Calculated properties

Within PBEsol, BaSr2Zn3O6 (C2) (under 4.5 GPa) is found to have a lowest Γ-point phonon frequency excluding acoustic modes (imaginary reported as negative) of 48.92 1/cm, an orientationally averaged electronic relative permittivity εr,∞ of 4.104 and an isotropically averaged refractive index n(λ → ∞) of 2.026.

Within r²SCAN+D3(BJ), sulfur dioxide (SO2) (P212121) (sheared by +4.5% between the [001] and [010] axes) is found to have a lowest Γ-point phonon frequency excluding acoustic modes (imaginary reported as negative) of 54.24 1/cm.

Within PBEsol, Sr2ScTaO6 (P4/mmm) is found to have a lowest Γ-point phonon frequency excluding acoustic modes (imaginary reported as negative) of -143.2 1/cm, an orientationally averaged electronic relative permittivity εr,∞ of 4.770, an isotropically averaged refractive index n(λ → ∞) of 2.184 and a birefringence (ne − no) of 0.016.

B19 TiAu (Pmma) (+1.5% biaxial strain in the (001) plane, other dimensions held) was studied in PBEsol, where its lowest Γ-point phonon frequency excluding acoustic modes (imaginary reported as negative) equals 71.99 1/cm.

Within PBEsol, La2Pd2PSbO2 (P4mm) (keeping the La2Pd2PAsO2 lattice) is found to have a lowest Γ-point phonon frequency excluding acoustic modes (imaginary reported as negative) of 60.98 1/cm.

ω-Nb (P6/mmm) was studied in LDA, where its lowest Γ-point phonon frequency excluding acoustic modes (imaginary reported as negative) equals -176.7 1/cm.

HfTiMoNi (P4mm) was studied in r2SCAN, where its lowest Γ-point phonon frequency excluding acoustic modes (imaginary reported as negative) equals 90.82 1/cm.

Co2Ga3 (P-3m1) was studied in HISS, where its lowest Γ-point phonon frequency excluding acoustic modes (imaginary reported as negative) equals 151.1 1/cm.